Calculated properties

According to PET-OMat-S (machine-learned potential), SnSiGe2 (R3m) has a unit cell volume (hexagonal axes) of 309.8 Å³, a number of formula units Z of 3 and a volume per atom of 25.82 Å³.